| Crystal | Space group | Theory | Unit cell volume (18 atoms) [Å³] |
|---|---|---|---|
| monoclinic Sn<sub>2</sub>CdI<sub>3</sub>Br<sub>3</sub> | Cm | LDA | 606.2 |